Computed values

Formula & Symmetry & Theory & Result \\
\hline
L12 HfRh$_{3}$ & - & DFT (PBEsol) & unit cell volume 59.00 Å³; number of atoms in the cell 4 \\
Fe2Co & P-3m1 & DFT (PBEsol) & unit cell volume (6 atoms) 66.10 Å³ \\